Simulation summary

Calculations on an Ag-on-In antisite defect (AgIn) in tetragonal ordered AgIn0.5Al0.5Se2 in I-4 (at the chemical potential limit most favorable to the defect) with r2SCAN+rVV10 with HSE06 band edges (remark: further charges may be stable) yield a defect formation energy with EF halfway between the VBM and CBM of 1.02 eV.